Simulation summary

r2SCAN gives Lu<sub>4</sub>BC<sub>5</sub> [P4/mmm] a unit cell volume of 130.3 Å³, a number of formula units Z of 1 and a volume per atom of 13.03 Å³.
PBE+D3(BJ) predicts that BiSbSe3 [Cm] has a volume of the conventional unit cell (20 atoms) of 535.4 Å³.